Calculated properties

Calculations on NiCuCl6 (nickel copper chloride) (R-3) with DFT (PBEsol) yield a volume of the unit cell (hexagonal axes) of 458.6 Å³ and a number of atoms in the cell of 24. With r2SCAN meta-GGA, we obtain for TiCuZn (P-6m2) a volume of the unit cell (Z = 1) of 41.34 Å³ and a volume per atom of 13.78 Å³.